Computed values

compound; symmetry; method; result
CuAl3N2S2; P-4m2; MACE-MPA-0 (machine-learned potential); unit cell volume (8 atoms) 114.2 Å³
Ca2PtO4; Pbam, #55; r2SCAN meta-GGA; "unit cell volume 175.6 Å³; number of formula units Z 2"
Mg5Zn4O9; C2/m, #12; r2SCAN meta-GGA; "unit cell volume 341.6 Å³; number of atoms in the cell 36"
In3GaO6; R3; DFT-LDA; cell volume V (hexagonal axes, 30 atoms) 345.5 Å³
GeO2; Cc, #9; DFT (PBE); "unit-cell volume 405.6 Å³; number of formula units Z 8"
LiSi2BO6; P21, #4; r2SCAN meta-GGA; "conventional cell volume 451.2 Å³; number of formula units Z 4"
InGaSe2; I222; MACE-MPA-0 (machine-learned potential); "unit cell volume 427.7 Å³; number of formula units Z 4"
moncheite (PtTe2); -; DFT (PBEsol); "volume of the conventional unit cell 72.69 Å³; number of formula units Z 1"